BaTeS$_3$ (Pnma); DFT (r2SCAN); total magnetic moment per formula unit: 0.00 μB